Q: What does r2SCAN give for tetragonal Rh₂BaGeAs in I4mm?
A: The Ba 5d projected DOS at the Fermi level (states/eV per Ba atom) is 0.52, the Rh 4d projected DOS at the Fermi level (states/eV per Rh atom) is 0.41, the Ge 4s projected DOS at the Fermi level (states/eV per Ge atom) is 0.025, the Ge 4p projected DOS at the Fermi level (states/eV per Ge atom) is 0.29, the As 4s projected DOS at the Fermi level (states/eV per As atom) is 0.028 and the As 4p projected DOS at the Fermi level (states/eV per As atom) is 0.30.

Q: What does HSE06 give for Se substituting for O (Se_O) (next to 1 Si) in monoclinic Ti₂HfSiO₈ in P2 (substitution level 1/16)?
A: The computed largest eigenvalue gap in the neighborhood of the Fermi level is 3.104 eV and the computed HOMO-LUMO gap is 3.104 eV.

Task: estimate the r2SCAN+rVV10 result for orthorhombic ZnSr₂P₂ in Cmc2₁ (at 300 kelvin).
Answer: cubic anharmonic force as a percentage of the harmonic force at classical thermal displacements 17, four-phonon percentage of the total scattering rate of heat-carrying phonons 20 and percentage contribution of tunneling to thermal conductivity 12

Task: estimate the r2SCAN result for monoclinic SnMnCu₂SeS₃ in Cm.
Answer: mh at 9° to [001] 1.0 m_e, hole effective mass along b 1.1 m_e and hole effective mass at 9° from the a* axis 2.0 m_e

Task: estimate the DD-RSH-CAM result for a vacancy on the Se sublattice (V_Se) in tetragonal Ga₂CaSe₄ in I422 (remark: further charges may be stable).
Answer: transition level ε(0/2+) measured from the VBM 1.31 eV, transition level ε(0/2+) measured down from the CBM 1.81 eV, transition level ε(2-/0) measured from the VBM 2.54 eV and transition level ε(2-/0) measured down from the CBM 0.58 eV

Q: What does r2SCAN give for a neutral Ta vacancy in TaCo2B in P21/c (Ta-rich)?
A: The unrelaxed defect formation energy is 5.09 eV.

Q: What does derived from DFT (r2SCAN) give for rhombohedral TiGeF₈ in R-3 (start: r²SCAN)?
A: The energy gap Eg of the r²SCAN calculation used as input to G₀W₀ is 4.44 eV.

Task: estimate the r2SCAN result for orthorhombic InBO₃ in Pnma.
Answer: magnitude of the B quadrupole coupling constant 2.85 MHz and highest NQR transition frequency for B 1.42 MHz

Q: What does r2SCAN+U give for Cd(VO)2(PO4)2 in Fdd2?
A: The elastic stiffness constant C11 is 181 GPa, the elastic stiffness constant C12 is 79.3 GPa, the elastic stiffness constant C13 is 98.2 GPa, the elastic stiffness constant C22 is 205 GPa, the elastic stiffness constant C23 is 94.2 GPa and the elastic stiffness constant C33 is 276 GPa.

Task: estimate the r2SCAN+rVV10 result for the (10-2) face of monoclinic Hf₃C₂O in C2/m.
Answer: surface energy per unit area 2.17 J m-2

Task: estimate the r2SCANh result for rhombohedral RuTi₄La₅O₁₈ in R3.
Answer: volumetric mass density 6.11 g/cm³ and formation energy with respect to competing phases 42 meV/atom

Task: estimate the r2SCAN result for orthorhombic NiY₂Se in Cmcm.
Answer: real relative permittivity (n² − k²) at 633 nm -1.6 and optical dielectric constant (imaginary part, 633 nm) 11